Simulation summary

According to r2SCAN+rVV10, orthorhombic OSiSr3 (space group Pnma, #62) has a unit cell volume of 506.4 Å³ and a number of formula units Z of 4.
According to r²SCAN, trigonal O6PbSSr (space group P312, #149) has a cell volume of 121.0 Å³, a number of atoms in the cell of 9 and a volume per atom of 13.45 Å³.